Q: What does r2SCAN give for the (0 1 0) surface of sodium niobium oxide (NaNbO3) (#62)?
A: The surface energy γ is 1.14 J m-2.